Calculated properties

| compound | symmetry | theory | equilibrium volume at room temperature (r2SCAN + phonons) [Å³/atom] |
|---|---|---|---|
| Ta4BeSi3As4 | P-42m | r²SCAN, at 300 K with vibrations | 15.90 |
| MnGeO4 | Cmmm | r²SCAN, at 300 K with vibrations | 9.37 |
| Mg3ZnSe4 (magnesium zinc selenide) | P-43m | r²SCAN, at 300 K with vibrations | 25.59 |
| intermetallic YMgCo2Ni2 | Imm2 | r²SCAN, at 300 K with vibrations | 14.49 |
| Hf4NbN5 | I4/m | r²SCAN, at 300 K with vibrations | 11.55 |